First-principles data

Crystal & Symmetry & Case & measured & Theory & Conduction band minimum below the vacuum level [eV] \\
\hline
SiO2 & Fd-3m & (111) surface, ending in half a plane of O over Si, from the bulk band edges & SiO2 (amorphous): surface electron affinity = 0.9 eV (298 K) & HSE06 & 4.2 \\
monoclinic C13H14Cl2N2Zn(001) slab & P2_1/m & Cl termination above 2 H, from the bulk band edges & - & HSE06 & 3.0 \\